Simulation summary

Within DFT (r2SCAN), Th2CP [R-3m, rhombohedral] is found to have a nearest-neighbour bond length d(Th–C) of 2.71 Å and a nearest-neighbour bond length d(Th–P) of 2.93 Å.
VPtPdCu [F-43m] was studied in HSE12s, where its computed Eg equals 0.00 eV.
the Nb2V3Cr (10-11) surface [R-3m, rhombohedral] (terminated by V2Cr over Nb) was studied in DFT (r2SCAN), where its WF equals 4.64 eV.
Experimentally, Na4MgSi2Se6 (C2) has a density of 3.506 g/cm³ (monoclinic, from X-ray cell). Within DFT (r2SCAN), Na4MgSi2Se6 [C2, monoclinic] is found to have an E above hull of 0.0 meV per atom, a cohesive energy of the solid of 3.48 eV per atom and a theoretical density of 3.50 g/cm³.
byströmite (MgSb2O6) was studied in DFT (r2SCAN), where its average on-site IFC (Mg) equals 183 N/m, its average on-site IFC (Sb) equals 578 N/m and its average on-site IFC (O) equals 257 N/m.
Within DFT (r2SCAN), SrRhGeSi2 [I4mm, tetragonal] is found to have a ρλ along the worst axis of 19.7 ×10⁻¹⁶ Ω m².
Within r2SCAN+rVV10, CaLa5Sb6 [C2/m, monoclinic] is found to have a Ca 3d contribution to N(EF) in states per eV per Ca atom of 0.16, a La 5d contribution to N(EF) in states per eV per La atom of 0.16, a La 4f contribution to N(EF) in states per eV per La atom of 0.085, a Sb 5s contribution to N(EF) in states per eV per Sb atom of 0.002 and a Sb 5p contribution to N(EF) in states per eV per Sb atom of 0.58.
Mg4NiO5 [C2/m] was studied in r2SCAN+U, where its total magnetic moment per atom equals 0.20 μB per atom.
ZnAl2SiN4 [I-42m, tetragonal] was studied in hybrid DFT (HSE06), where its ΔHf equals -1.18 eV per atom.
Fe5Pt [Cmmm, orthorhombic] was studied in DFT (r2SCAN), where its shear modulus G equals 83.5 GPa, its Young's modulus equals 219 GPa, its Poisson's ratio equals 0.31, its theoretical density equals 10.5 g/cm³, its bulk modulus under hydrostatic loading equals 195 GPa and its AU equals 0.90.
SrHfO3 [Imma] (on the lattice of SrPtO3) was studied in DFT (PBEsol), where its lowest optical-branch frequency at the BZ center (negative for an imaginary mode) equals 112.9 cm^-1.
Within hybrid DFT (HSE06), Ga7Te10 [R32, rhombohedral] is found to have an optical permittivity ε_opt of 8.53, a refr. index of 2.92, a birefringence Δn of 0.110, a below-bandgap Fresnel reflectance of 0.240 and an electronic polarisability of 91.3 Å³ per formula unit.
RbMgH2F [P4/mmm] (+1.5% uniaxial strain along [110]) was studied in DFT (r2SCAN) (remark: without LO-TO splitting), where its ω_max(Γ) equals 1060 cm^-1.
An Al_{Si} center in BaSc2Si3O10 [P21/m, monoclinic] (2e site (0.43, 0.25, 0.01)) was studied in r2SCAN with HSE06 band edges (remark: further charges may be stable), where its emission linewidth at room temperature for electron capture by the 0 charge state equals 0.75 eV.
Ti2NiRh5 [Pbam] was studied in DFT (r2SCAN), where its computed Eg equals 0.00 eV.
Sc4Rh2Zn [R-3m, rhombohedral] was studied in DFT (r2SCAN), where its nearest-neighbour bond length d(Sc–Rh) equals 2.73 Å and its nearest-neighbour bond length d(Sc–Zn) equals 2.84 Å.
Within r2SCAN+rVV10, Na2CdBr4 [Cmmm, orthorhombic] is found to have a C44 of 9.9 GPa, a C55 of 14.4 GPa and a C66 of 8.8 GPa.
Mn6Co5Ga [Cmmm] was studied in DFT (r2SCAN), where its bulk modulus B equals 152 GPa.
LaNi4Ga2Al [R-3m] was studied in SevenNet-0 (machine-learned potential), where its bulk modulus B equals 107 GPa.
Pmmn RuB2(100) on Cmcm TiSi2(010) was studied in r2SCAN+rVV10, where its separation work equals 3.43 J m⁻², its minimum interfacial distance equals 2.03 Å and its contact potential difference V_CPD equals 1.26 eV.
Within r2SCAN+rVV10, Cs3CaPb2Cl9 [P-3m1, trigonal] is found to have an E above hull of 23 meV per atom, a cohesive energy of the solid of 3.60 eV per atom, a theoretical density of 3.81 g/cm³ and a formation energy E_f calculated with spin–orbit coupling (SOC) of -2.057 eV per atom.
Within r2SCAN with HSE06's shift, non-crystalline 73.4SiO2·17.7Li2O·8.9Al2O3 (remark: a learned potential made the glass) is found to have a computed band gap energy by the Tauc method of 6.682 eV and a RI at 633 nm of 1.526.
Within DFT (r2SCAN), Rh3PtBi4 [P2/m, monoclinic] is found to have a hyperbolic spectral bandwidth Δ(ħω) of 0.00 eV and an average interband ε₂ between 800 and 2500 nm of 39.
Ge3Te2Se [P-3m1, trigonal] was studied in r2SCAN+rVV10, where its E above hull equals 64 meV per atom, its cohesive energy of the solid equals 3.38 eV per atom, its theoretical density equals 6.21 g/cm³ and its formation energy E_f calculated with spin–orbit coupling (SOC) equals -0.056 eV per atom.
An As_{Se} center in 2H-MoSe2 (under the most favorable growth conditions for the defect) was studied in r2SCAN+rVV10 with HSE06 band edges, where its ΔHf (EF = E_VBM + Eg/2) equals 0.35 eV.
Within hybrid DFT (HSE06), Rb2AgNbO4 [I-4, tetragonal] is found to have a computed minimum direct band gap of 4.56 eV and a computed E_gap with SO coupling of 3.59 eV.
Interstitial Li in β-TeO2 [Pbca] was studied in r2SCAN+rVV10 with HSE06 band edges (remark: further charges may be stable), where its full width at half maximum of the emission band at room temperature for hole capture at charge 0 equals 0.77 eV.
Within AM05, MgPdO3 [P63/mmc, hexagonal] is found to have an electron effective mass m* of 1.62 m_e.
Within r2SCAN+rVV10, non-crystalline C74H26 (at.%, ρ = 1.792 g/cm³) (remark: a learned potential made the glass) is found to have a harmonic phonon specific heat at 500 K of 1.51 kJ/(kg K) and a harmonic phonon specific heat at 600 K of 1.72 kJ/(kg K).
Within DFT (r2SCAN), Sc4SbPSe2 [P2/m, monoclinic] is found to have a ΔHf of -1.62 eV per atom.
Zr3RuRh2Ga3 [P-62m, hexagonal] was studied in DFT (r2SCAN), where its C11 equals 264 GPa, its C12 equals 139 GPa, its C13 equals 127 GPa, its C33 equals 193 GPa and its C44 equals 72.2 GPa.
Within DFT (PBEsol), Al7As5Sb2 [R3m, rhombohedral] (pressure: 6 GPa) is found to have a lowest optical-branch frequency at the BZ center (negative for an imaginary mode) of 27.66 cm^-1.